DFT results

compound & symmetry & case & theory & remark & result \\
\hline
AlCr7O12 & R-3 & - & r²SCAN+U & - & density 5.06 g/cm³; energy relative to the most stable decomposition products 6 meV/atom \\
Hf4CuGaC2 & P-6m2 & neutral Ga-on-Hf antisite (site 2 of 2), 32-atom cell, from the pure elements & r²SCAN+SOC & - & formation energy 2.1 eV \\
Ca2(Se2O5)(SeO3) & P-1 & interstitial Li & r²SCAN with HSE06 band edges & further charges may be stable & emission linewidth at 300 K for hole capture by the 0 charge state 0.78 eV \\
SrO (100) [Fm-3m]/AlAs (100) [F-43m] junction & - & - & r²SCAN+rVV10 & - & work per unit area to separate the interface into two free surfaces 1.31 J/m^2; shortest nearest-neighbour distance across the interface 1.78 Å; interface dipole barrier -3.70 eV \\
FeCo3 & P2/m & - & r2SCAN & - & V/N 11 Å³/atom \\
trigonal IrAg2CuAl4 & P3m1, #156 & - & SCAN & - & electronic density of states near the Fermi level (within about 0.2 eV) 0.212 states/eV per atom \\
orthorhombic SrCuGa2Si & Imm2, #44 & - & r2SCAN & - & spectral position of the reflectivity minimum 680 nm; reflectivity at the dip wavelength 46 % \\
cubic NaPrTe2 & Fd-3m, #227 & Sb incorporated on the Te sublattice (Sb_Te), in the growth regime where the defect forms most readily & r²SCAN+rVV10 with HSE06 band edges & further charges may be stable & defect formation energy at the valence band maximum (q = +3) 1.09 eV; defect formation energy at the valence band maximum (q = +2) 1.07 eV; defect formation energy at the valence band maximum (q = +1) 1.19 eV; defect formation energy at the valence band maximum (q = 0) 1.26 eV; defect formation energy at the valence band maximum (q = -1) 1.93 eV \\
LaHfNbO6 & P-31c & - & r2SCAN & - & rms displacement of O along c at 298 K 0.092 Å; O RMS displacement ⊥ c at 298 K 0.089 Å \\
orthorhombic C7H8N2O3 & Pnma, #62 & - & r²SCAN+rVV10 & - & a-axis hole mass mh,a 2.5 mₑ; hole effective mass along [010] 3.2 mₑ; c-axis hole effective mass 7.1 mₑ \\
trigonal Hf8Al4CN3 & P-3m1, #164 & neutral vacancy on the Hf sublattice (V_Hf) (site 4 of 4), 48-atom cell, μi = μi(pure element) & r2SCAN & - & formation energy 3.3 eV \\
triclinic C2H5N11O2 & P-1, #2 & P = 1.5 GPa & r²SCAN+D3(BJ)-ATM & - & computed min. direct gap 2.094 eV \\
ZrIrAuIn & F-43m & - & MACE-MPA-0 (machine-learned potential) & - & formation energy per atom -0.4 eV per atom \\
orthorhombic PbMgSe2 & Pmc21, #26 & in the PbCdSe2 lattice & HSE06 & - & computed energy gap 2.5 eV \\
cubic Sr3B2N4 & Pm-3m, #221 & electrons & HSE06 with spin–orbit coupling & - & Seebeck coefficient at 600 K and a carrier concentration of 1e+18 cm⁻³ -461 μV/K; Seebeck coefficient at 600 K and a carrier concentration of 1e+19 cm⁻³ -267 μV/K; Seebeck coefficient at 600 K and a carrier concentration of 1e+20 cm⁻³ -102 μV/K \\
orthorhombic Ti2IrCu & Cmcm, #63 & - & r2SCAN & - & electric field gradient Vzz at Ti -1.62 ×10²¹ V/m²; asymmetry parameter of the electric field gradient at Ti 0.78; magnitude of the Ti quadrupole coupling constant 9.65 MHz; highest NQR transition frequency for Ti 1.93 MHz; electric field gradient Vzz at Cu 1.43 ×10²¹ V/m²; asymmetry parameter of the electric field gradient at Cu 0.22 \\